First-principles data

According to r²SCAN, C4Zr5 (R-3m) has a cell volume per atom of 15 Å3/atom.
At the r2SCAN+rVV10 level, KHgAlBr4 (Imma) shows a cell volume per atom of 36 Å3/atom.
At the r2SCAN+rVV10 level, the interface between Co(0001) and LaAlO3(10−14) (rhombohedral perovskite structure) shows a vertical distance across the interface of 1.63 angstrom.
At the r²SCAN level, GaLiN2Sr (C2/m) (at T = 600 K) shows a median heat-carrier MFP of 17 nm, a κ-weighted median phonon speed of 3.2 km s⁻¹ and a thermal-conductivity-weighted median phonon lifetime of 4.5 ps.
At the r2SCAN+rVV10 level, C14H13ClCuN2O6 (P-1) shows an E_hull of 214 meV atom⁻¹, a cohesive energy (E_coh) of 5.00 eV atom⁻¹ and a mass per unit volume of 1.89 g/cm^3.
According to r2SCAN with HSE06 band edges, a chromium atom occupying a silicon lattice site (Cr_{Si}) in α-silicon nitride (Wyckoff 6c, x = 0.08, y = 0.51, z = 0) has a zero-phonon energy for hole capture at a centre of charge -1 of 3.37 eV, a reorganisation energy λ for hole capture by a centre of charge -1 of 0.82 eV, an average vibrational quantum for hole capture by a center of charge -1 of 95 meV, a Huang–Rhys factor S (lower bound, hole capture, q = -1) of 8.6, a classical nonradiative hole-trapping barrier (defect charge -1 before capture) of 1.99 eV and a peak photon energy emitted if hole capture by the -1 charge state is radiative of 2.55 eV.
According to r2SCAN with HSE06 band edges, a tin vacancy (V_{Sn}) in cubic barium tin oxide (Pm-3m) has an unpaired electron number in the q = -4 state of 0.00.
At the r²SCAN level, SrO (strontia) (P63/mmc) shows a ⟨V_Bader⟩(Sr) of 19.3 Å3 and a ⟨V_Bader⟩(O) of 21.4 Å3.
At the r2SCAN shifted to the HSE06 gap with spin–orbit coupling level, NaPb2SbBr8 (P2/m) shows a n (E ∥ b, λ = 589 nm) of 2.45, a refractive index at 589 nm for light polarized at 16° to a of 2.55 and a principal index of refraction at λ = 589 nm with vibration direction 17° from c of 2.56.
At the PBEsol level, Br10KLiSn4 (I422) (at the lattice parameters of KLiSn4I10) shows a theoretical min. direct gap of 2.455 eV.
According to r²SCAN, CaCuF5 (C2/c) has an energy separation to the next valence band of the same spin of 0.04 eV.
According to HSE06, Al4CdIn2La (P4/mmm) (+3% uniaxial deformation along [110], cell otherwise fixed) has a mean density of states in a window of roughly ±0.2 eV centred on EF of 0.308 states/eV per atom.
According to r2SCAN+rVV10, BrClHPu (R3m) has a maximum spin moment within an atomic sphere of 4.28 μB.
According to r2SCAN with HSE06 band edges, an oxygen vacancy (V_{O}) in Al7FO16Sr6 (I-42d) (Wyckoff position 16e at (0.07, 0.19, 0.31)) (remark: further charges may be stable) has a zero-phonon energy for hole capture at a centre of charge 0 of 4.08 eV, a reorganisation energy λ for hole capture by a centre of charge 0 of 1.97 eV, a peak photon energy emitted if hole capture by the 0 charge state is radiative of 2.11 eV and a PL FWHM (300 K, hole capture, initial charge 0) of 0.82 eV.
At the r2SCAN with spin–orbit coupling level, ScTaFeRu (F-43m) shows a Ru orbital moment for magnetization along the c axis of 0.003 μB and a local orbital moment on Ru for spin quantisation along the a axis of 0.003 μB.
According to HSE06, CdCl6Rb4 (R-3c) has a theoretical bandgap of 5.5 eV.
At the r2SCAN+rVV10 level, Sb-121 Mossbauer data on LaSbTe (Pnma) shows a Sb Mössbauer isomer shift with respect to InSb of -1.14 mm/s, an antimony nuclear quadrupole coupling e²Qq of 20.35 mm/s and an EFG Vzz (Sb) of -46.4 ×10²¹ V/m².
At the r²SCAN level, As4Si3 (P-43m) shows a ⟨V_Bader⟩(Si) of 15.2 Å3 and a ⟨V_Bader⟩(As) of 26.4 Å3.
At the r²SCAN level, CuSiAsS (R3m) shows a longitudinal e_max of 0.16 C m⁻², a maximum longitudinal piezoelectric strain coefficient of 1.3 pC/N, a maximum shear piezoelectric charge constant of 2.4 pC/N, a magnitude of the hydrostatic piezoelectric coefficient dh of 0.4 pC/N, a maximum longitudinal piezoelectric voltage coefficient g33* of 12.8 mV m/N and a highest electromechanical coupling constant K² (thickness mode) of 0.1 %.
According to r2SCAN+rVV10, the (110) surface plane of TeO2 (tellurium dioxide) (C2/c) (terminated by O over Te, from the bulk band edges) has an E_vac − E_CBM of 2.8 eV.
According to r²SCAN, PrPt3B (P4mm) has a ratio of absorption cross-section to particle volume for a small sphere suspended in water at wavelengths of 400 to 700 nm of 12 μm²/μm³ and a ratio of absorption cross-section to particle volume for a small sphere suspended in water at wavelengths of 700 to 1350 nm of 2.9 μm²/μm³.
At the r2SCAN with HSE06 band edges level, an interstitial hydrogen atom (H_{i}) in Bi2WO6 (BWO) (Pca21) (optimal growth conditions for forming the defect) shows a formation energy at the VBM for charge state +1 of -1.77 eV and a formation energy at the VBM for charge state -1 of 4.51 eV.
At the r²SCAN level, Sc2As (P4/nmm) shows an elastic stiffness constant C11 of 154 GPa, an elastic stiffness constant C12 of 55.0 GPa, an elastic stiffness constant C13 of 44.8 GPa, an elastic stiffness constant C33 of 213 GPa, an elastic stiffness constant C44 of 61.7 GPa and an elastic stiffness constant C66 of 66.4 GPa.
According to HSE06, Ag3Cl7Np (Cm) has a theoretical bandgap of 2.2 eV.